Within r²SCAN, RhFeTi2 in No. 225 is found to have a states at the Fermi level of 0.59 per eV per atom. CaTiPt2 in P4/mmm was studied in r²SCAN, where its states at the Fermi level equals 0.66 per eV per atom. L10 PdFe was studied in r²SCAN, where its states at the Fermi level equals 0.61 per eV per atom. La3SbN in Cmmm was studied in r2SCAN+rVV10, where its states at the Fermi level equals 0.60 per eV per atom. BiSn2Au in No. 160 was studied in r2SCAN+rVV10, where its states at the Fermi level equals 0.56 per eV per atom. Sn3Pd4La2 in No. 64 was studied in r²SCAN, where its states at the Fermi level equals 0.35 per eV per atom. Within r²SCAN, Cu2PdBa2 in No. 12 is found to have a states at the Fermi level of 0.49 per eV per atom. Sr2PdBi3 in Pmm2 was studied in r2SCAN+rVV10, where its states at the Fermi level equals 0.29 per eV per atom. RuHf3 in No. 71 was studied in r²SCAN, where its states at the Fermi level equals 0.82 per eV per atom. Within r²SCAN, YPd6Zn6 in Immm is found to have a states at the Fermi level of 0.38 per eV per atom. Pt5Rh4Ti4 in No. 87 was studied in r²SCAN, where its states at the Fermi level equals 0.52 per eV per atom. MgNi3Si2 in P63/mmc was studied in r²SCAN, where its states at the Fermi level equals 0.40 per eV per atom. Within r²SCAN, Nb3GaC2 in P63/mmc is found to have a states at the Fermi level of 0.26 per eV per atom. Within r²SCAN, Be8PtV3 in No. 156 is found to have a states at the Fermi level of 0.34 per eV per atom. Y2Co3Ga9 in Cmcm was studied in r²SCAN, where its states at the Fermi level equals 0.35 per eV per atom. Rh2GeP in No. 14 was studied in r²SCAN, where its states at the Fermi level equals 0.15 per eV per atom.